{"formula": "ordered Hf0.5Zr0.5O2", "sg": "Pc", "case": "nearest-neighbor Y(Zr)–Al(Zr) pair, ordered mixed crystal", "xc": "r²SCAN", "transition level above valence band (0/-2) [eV]": 0.58}
{"formula": "brookite titanium dioxide", "case": "point defect O(i)", "xc": "r2SCAN with HSE06 band edges", "remark": "further charges may be stable", "transition level above valence band (0/-2) [eV]": 2.50, "transition level below conduction band (0/-2) [eV]": 1.36}
{"formula": "ordered Ga0.75Al0.25N", "sg": "Cm", "case": "point defect Mg(Al)", "xc": "r2SCAN with HSE06 band edges", "remark": "further charges may be stable", "transition level above valence band (0/-1) [eV]": 0.52, "transition level below conduction band (0/-1) [eV]": 3.21}
{"formula": "wurtzite-stannite Cu2HgSiSe4", "case": "point defect P(Si)", "xc": "HSE06", "transition level above valence band (+1/0) [eV]": 1.05, "transition level below conduction band (+1/0) [eV]": 0.00}